Calculated properties

Crystal  Space group  Theory  Remark  Result
FeMn2B2  P4/mbm, no. 127  PBEsol  -  volume of the conventional unit cell 84.47 Å³; number of formula units Z 2
rock-salt KBr  -  PET-MAD-S 1.6 (machine-learned potential)  -  volume of the conventional unit cell (Z = 4) 289.1 Å³
Zn3CdMgSe5  Imm2, no. 44  r²SCAN+rVV10  -  volume of the conventional unit cell 485.1 Å³; number of formula units Z 2
B2 FeTi  -  PBE  -  volume of the conventional unit cell 25.86 Å³; number of atoms in the cell 2
PtGe4S2Se3  R3m, no. 160  r2SCAN  -  volume of the conventional unit cell (hexagonal axes) 596.1 Å³; number of formula units Z 3
CoPdSi2  P21  LDA  -  volume of the conventional unit cell (Z = 2) 95.60 Å³
Hg6Zn4Se2TeS7  Pm  PBEsol  -  volume of the conventional unit cell 486.6 Å³; number of formula units Z 1
Pb5C4Ge  P3m1, no. 156  rev-vdW-DF2  -  volume of the conventional unit cell (Z = 1) 213.6 Å³
IrTiCa  P4/nmm, no. 129  PET-OMat-S (machine-learned potential)  -  volume of the conventional unit cell 134.5 Å³; number of atoms in the cell 6; volume per atom 22.41 Å³
NbCo2Si  Cmc2_1, no. 36  r2SCAN  -  volume of the conventional unit cell 402.6 Å³; number of formula units Z 8; volume per atom 12.58 Å³
ZnCuRuV  F-43m, no. 216  HSEsol  doubtful  volume of the conventional unit cell 206.4 Å³; number of formula units Z 4
GaSrPO  P3m1, no. 156  PET-MAD-S 1.6 (machine-learned potential)  -  volume of the conventional unit cell 77.66 Å³; number of formula units Z 1
PbBaAs  P2_1/m, no. 11  r2SCAN  -  volume of the conventional unit cell (6 atoms) 204.6 Å³
SnZnTaMg  P-1, no. 2  PBEsol  -  volume of the conventional unit cell 71.15 Å³; number of formula units Z 1
Mg3Rh  C2/m  r2SCAN  -  volume of the conventional unit cell (Z = 6) 435.8 Å³
Pd2BaSb  Pmmn, no. 59  r²SCAN+rVV10  -  volume of the conventional unit cell (Z = 2) 202.0 Å³
PtRh5  P4/mmm, no. 123  HSE06  -  volume of the conventional unit cell 82.59 Å³; number of atoms in the cell 6
antifluorite Rb2Se  -  PBEsol  -  volume of the conventional unit cell (12 atoms) 503.5 Å³
Th2GaN2  P4/nmm, no. 129  LDA  -  volume of the conventional unit cell 164.6 Å³; number of formula units Z 2
Li2RbP  R-3m, no. 166  PBEsol  -  volume of the conventional unit cell (hexagonal axes, Z = 3) 277.7 Å³; volume per atom 23.14 Å³
ZrO2  Pnma, no. 62  revTPSS  -  volume of the conventional unit cell (12 atoms) 257.2 Å³
Mo4Co3AlNb8  Pm-3m, no. 221  MACE-MPA-0 (machine-learned potential)  -  volume of the conventional unit cell 254.0 Å³; number of formula units Z 1
Cu2PbTeO6  P1, no. 1  r2SCAN  -  volume of the conventional unit cell (10 atoms) 132.9 Å³
AuIBr3  P1  r²SCAN+rVV10  -  volume of the conventional unit cell 326.2 Å³; number of atoms in the cell 10; volume per atom 32.62 Å³